Simulation summary

Calculations on Rb2SnCd2Te4 (C2/m) with PET-OMAD-S (machine-learned potential) yield a lowest q = 0 optical phonon frequency ν_opt (minus sign if imaginary) of 34.47 cm^-1.
Calculations on Mg3V2Al18 (#227) with DFT-r2SCAN yield a vanadium electric field gradient (V_zz) of -1.21 ×10²¹ V/m², a (V_xx − V_yy)/V_zz at the V site of 0.00, a magnitude of the V quadrupole coupling constant of 1.52 MHz and a highest zero-field quadrupole resonance frequency of the V nuclei of 0.326 MHz.
Calculations on the S 2p3/2 core level of kesterite CZGeS (#82) with DFT-HSE06 yield a core-level binding energy referenced to the VBM of 161.45 eV.
With DFT-HSE06, we obtain for CsLiCeBr6 (#163) a calculated minimum vertical gap between the valence and conduction bands of 2.68 eV, a calculated electronic band gap E_g with SOC included of 2.47 eV and a calculated lowest direct energy gap with spin–orbit effects of 2.48 eV.